DFT results

compound & space group & theory & result \\
\hline
SbAs$_3$O$_6$ & No. 7 & r2SCAN & cell volume 352.6 Å³; number of formula units Z 2; volume per atom 17.63 Å³ \\
CoNiAl2 & P4/mmm & EAM (force field) & cell volume 52.75 Å³; number of atoms in the cell 4 \\
FePt3 & I4/mmm & HSE06 & conventional cell volume (Z = 2) 118.1 Å³ \\
Na3AsO2S2 & Cm & r2SCAN+rVV10 & unit cell volume 300.5 Å³; number of atoms in the cell 16; volume per atom 18.78 Å³ \\
NbPd6Cu & Amm2 & PBEsol & unit-cell volume (Z = 6) 693.1 Å³ \\
TlSbO$_3$ & No. 148 & rev-vdW-DF2 & conventional cell volume (hexagonal axes) 543.3 Å³; number of atoms in the cell 30 \\
MgInAlO$_4$ & No. 10 & r2SCAN & unit-cell volume (14 atoms) 155.3 Å³; volume per atom 11.09 Å³ \\
Ca2AlBiO6 & I4/m & HSE06 & cell volume V 233.9 Å³; number of atoms in the cell 20 \\
rutile VO2 & P42/mnm & HSE12s & unit cell volume 57.62 Å³; number of atoms in the cell 6 \\
BaSe & P63/mmc & r2SCAN+rVV10 & volume of the conventional unit cell (4 atoms) 142.6 Å³ \\
Pd$_2$AlS$_3$ & No. 8 & r2SCAN & volume of the conventional unit cell 460.0 Å³; number of atoms in the cell 24 \\
MoW2 & Fmmm & PBEsol & volume of the conventional unit cell 187.3 Å³; number of atoms in the cell 12 \\